Task: estimate the r2SCAN+rVV10 with HSE06 band edges result for monolayer WSi2N4 on ZrSiTe (remark: this method failed a lab check: a barrier's change between two contacts, against spectra).
Answer: Schottky barrier height for electrons 1.87 eV and Schottky barrier height for holes 0.824 eV

Q: What does r2SCAN+rVV10 with HSE06 band edges give for the cubic ScAs(100)/tetragonal BaO2(001) interface, lattice match 2 (remark: this method failed a lab check: a barrier's change between two metals on one substrate)?
A: The Schottky barrier height for electrons is 2.84 eV and the Schottky barrier height for holes is 1.02 eV.

Task: estimate the r2SCAN+rVV10 with HSE06 band edges result for the tetragonal NbP(101)/cubic HfO2(111) interface (remark: this method failed a lab check: a barrier's change between two metals on one substrate).
Answer: Schottky barrier height for electrons 1.57 eV and Schottky barrier height for holes 3.86 eV

Q: What does r2SCAN with hybrid band edges give for amorphous Hf0.5Sr0.5O1.09N0.27 on 4H-SiC (remark: a learned potential made the glass; this method failed a lab check: barrier for electrons)?
A: The conduction band offset (barrier for electrons) is -0.206 eV.